| Formula | Symmetry | Method | Remark | Result |
|---|---|---|---|---|
| rhombohedral La$_{2}$SH$_{4}$ | R$\bar{3}$m | r2SCAN+SOC | - | volume of the conventional unit cell (hexagonal axes, Z = 3) 308.8 Å³; volume per atom 14.71 Å³ |
| orthorhombic yttrium tritelluride | Cmcm | BLYP | it relaxed far from the starting structure | volume of the conventional unit cell 771.4 Å³; number of formula units Z 4 |
| NbAgGe2 | P4/nmm | AM05 | - | unit-cell volume 131.9 Å³; number of atoms in the cell 8 |
| cubic titanium disilicide | Fm$\bar{3}$m | PBEsol | - | unit cell volume (Z = 4) 202.8 Å³ |
| tetragonal MgHfZn | P4/nmm | r2SCAN | - | conventional cell volume 114.9 Å³; number of atoms in the cell 6 |
| rhombohedral Ag$_{4}$TeS$_{7}$ | R3 | r2SCAN | - | unit-cell volume (hexagonal axes) 757.1 Å³; number of formula units Z 3 |
| monoclinic SrLaN$_{4}$ | C2 | PET-OMAD-S (machine-learned potential) | - | conventional cell volume (Z = 2) 178.8 Å³ |
| monoclinic hafnium tetrachloride | P2/c | LDA | - | conventional cell volume (10 atoms) 233.5 Å³; volume per atom 23.35 Å³ |